Q: What does DFT-r2SCAN give for Mg5WRh6 (Immm, #71)?
A: The D(EF) is 0.35 per eV per atom.

Q: What does DFT-r2SCAN give for Pt5Ag2Zn (I4/mmm, #139)?
A: The D(EF) is 0.80 per eV per atom.